First-principles data

Compound; Space group; Functional; R at λ = 450 nm [%]; R at λ = 550 nm [%]; R at λ = 633 nm [%]; R at λ = 650 nm [%]
IrPtAg; P4/nmm; DFT (r2SCAN); 70; 75; 77; 76
Ba-Cu-In compound Ba₄Cu₃In; No. 25; DFT (r2SCAN); 38; 53; 58; 58
ScAgZnGa; F-43m; DFT (r2SCAN); 43; 53; 56; 57
lutetium nickel boride (LuNi₄B); No. 191; DFT (r2SCAN); 60; 61; 62; 62
ZrSeI; No. 59; r2SCAN+rVV10; 28; 30; 23; 21
Ti-Rh-Cu compound Ti₃Rh₄Cu; No. 123; DFT (r2SCAN); 56; 52; 52; 52
YbGa; Pm-3m; DFT (r2SCAN); 60; 53; 49; 49
Ba2BiHfO6; I4/m; DFT (r2SCAN); 9; 20; 16; 14
nickel tin selenide (Ni₃Sn₂Se₂); No. 166; DFT (r2SCAN); 45; 49; 50; 51
Ti-Ru-Cu compound Ti₄RuCu; No. 123; DFT (r2SCAN); 56; 57; 58; 58
Ca-Pt-In compound CaPt₃In₂; No. 191; DFT (r2SCAN); 53; 68; 66; 66
tantalum nickel silicide (Ta₄NiSi); No. 124; DFT (r2SCAN); 55; 53; 55; 55
hafnium nitride (Hf₃N₂); No. 167; DFT (r2SCAN); 35; 42; 45; 46
Ca-Rh-Ag compound Ca₂RhAg; No. 123; DFT (r2SCAN); 62; 65; 72; 73
Mg-Pt-Ag compound Mg₅Pt₂Ag; No. 55; DFT (r2SCAN); 67; 80; 84; 84
magnesium indium telluride (Mg₃InTe₄); No. 121; r2SCAN+rVV10; 26; 24; 21; 21
Sc-Pd-Pb compound ScPd₂Pb; No. 225; DFT (r2SCAN); 37; 39; 54; 58
Fe-Ni-Rh compound FeNiRh₂; No. 139; DFT (r2SCAN); 72; 74; 73; 73
Ca-Y-Au-Al compound CaY₂Au₄Al; No. 166; DFT (r2SCAN); 56; 59; 59; 60
Mg-Ti-Ga compound Mg₂TiGa; No. 123; DFT (r2SCAN); 47; 58; 57; 56
Ta-Nb-Au compound Ta₅Nb₄Au; No. 123; DFT (r2SCAN); 48; 52; 58; 62
Mn2Co4GaSi; R-3m; DFT (r2SCAN); 54; 45; 42; 43
Ti-Pt-In compound Ti₂PtIn; No. 123; DFT (r2SCAN); 47; 48; 50; 51
palladium copper boride (Pd₅Cu₅B₂); No. 216; DFT (r2SCAN); 56; 59; 63; 64
Ni-Zn compound Ni₃Zn; No. 59; DFT (r2SCAN); 60; 66; 68; 68
Ti-Au-Zn compound TiAuZn; No. 189; DFT (r2SCAN); 53; 59; 60; 60
perovskite-type YRh3B; Pm-3m; DFT (r2SCAN); 63; 54; 55; 55
ErCd2; P6/mmm; DFT (r2SCAN); 43; 48; 59; 60
Ca4NiGa3; Pmm2; DFT (r2SCAN); 51; 52; 60; 61
La₈Ge₃AsTe₄; No. 166; r2SCAN+rVV10; 34; 32; 30; 30
palladium zinc arsenide (Pd₆Zn₂As); No. 136; DFT (r2SCAN); 52; 57; 59; 60
ScHfAu4; P4/mmm; DFT (r2SCAN); 49; 50; 47; 46